When the (110) surface of HfZrO4 [I41/amd] (5.3 Å film) is calculated with r2SCAN meta-GGA, the surface ionization energy is 4.40 eV.
When the (100) surface plane of Sr₂Br₃F₁₃ [No. 2] is calculated with r2SCAN meta-GGA, the surface ionization energy is 7.68 eV.
When the (100) surface plane of GaNa₃S₃ [No. 14] (outermost layer S, subsurface Na, from the bulk band edges) is calculated with r2SCAN meta-GGA, the surface ionization energy is 5.43 eV.
When the (101̄0) surface plane of hexagonal GaYO₃ [No. 185] (outermost layer O, subsurface YGaO, O and GaYO3, from the bulk band edges) is calculated with HSE06 hybrid DFT, the surface ionization energy is 6.55 eV.
We ran r2SCAN meta-GGA on the (010) surface plane of NbGa₄O₈ [No. 12] (outermost layer NbGa4O8, subsurface NbGa4O8, from the bulk band edges) and found that its surface ionization energy is 4.52 eV.
We ran HSE06 hybrid DFT on the (110) surface of InAlBi2 [I-42d] (4.6 Å film) and found that its surface ionization energy is 4.84 eV.
We ran HSE06 hybrid DFT on the (010) surface plane of TaGa₂SbO₈ [No. 65] (outermost layer 2 O, subsurface Ga₂TaSbO₄, from the bulk band edges) and found that its surface ionization energy is 8.51 eV.
We ran r²SCAN+rVV10 on the (001) surface plane of GaCd₂CuSe₄ [No. 121] (outermost layer a half layer of Cd, subsurface 2 Se, from the bulk band edges) and found that its surface ionization energy is 4.86 eV.
We ran r2SCAN meta-GGA on the (111) surface plane of Li₄GeO₄ [No. 63] (outermost layer O, subsurface Li and 2 Li, from the bulk band edges) and found that its surface ionization energy is 6.23 eV.
We ran r2SCAN meta-GGA on the (112) surface plane of WCuBa₂O₆ [No. 139] (outermost layer a half layer of O, subsurface O, from the bulk band edges) and found that its surface ionization energy is 5.96 eV.
When the (100) surface plane of Zn₃Se₂Te [No. 119] (film thickness 4.1 Å) is calculated with r²SCAN+SOC, the surface ionization energy is 5.63 eV.
We ran HSE12 on the (010) surface plane of PdRbCsSe₂ [No. 44] (film thickness 19.0 Å) and found that its surface ionization energy is 4.65 eV.
We ran HSE06 hybrid DFT on the (011̄2) surface plane of Ru₃Ti₂As₂ [No. 160] (outermost layer a half layer of Ru, subsurface As, from the bulk band edges) and found that its surface ionization energy is 4.68 eV.
When the (100) surface of Be2HgZn3S6 [C2] (5.6 Å film) is calculated with r2SCAN meta-GGA, the surface ionization energy is 6.34 eV.
When a nanosheet of AmOBr (biaxially strained in plane by +2.25%) is calculated with HSE06 hybrid DFT, the ionization potential is 6.73 eV.
We ran r2SCAN meta-GGA on the (120) surface of MgSnN2 [Pna21] and found that its surface ionization energy is 4.67 eV.
We ran r2SCAN meta-GGA on the (100) surface plane of Al₆AsSb₅ [No. 5] (film thickness 12.9 Å) and found that its surface ionization energy is 5.16 eV.
When a nanosheet of SnPS₃ [No. 148] (3-layer-thick film) is calculated with rev-vdW-DF2, the surface ionization energy is 5.86 eV.
We ran AM05 on a nanosheet of CaOBr and found that its ionization potential is 7.40 eV.
When a sheet of CdClI [P21/m] (1 layer) is calculated with HISS, the surface ionization energy is 7.46 eV.
When the (100) surface plane of ordered MgTe₀.₂Se₀.₈ [No. 119] (outermost layer Mg₅TeSe₄, subsurface Mg₅TeSe₄, from the bulk band edges) is calculated with r²SCAN+rVV10, the surface ionization energy is 5.89 eV.
When a neutral vacant Bi site (Va(Bi)) in a sheet of Bi₂NiF₈ (periodic cell with 33 atoms) is calculated with BEEF-vdW (remark: doubtful), the ionization potential is 8.15 eV.
When the (010) surface plane of ordered AgTe₀.₅S₁.₅ [No. 36] (outermost layer Ag₂S₂, subsurface S, from the bulk band edges) is calculated with r²SCAN+rVV10, the surface ionization energy is 6.11 eV.
We ran r²SCAN+rVV10 on the (201) surface plane of ZnSr₂Ge₂OSe₆ [No. 113] and found that its surface ionization energy is 5.44 eV.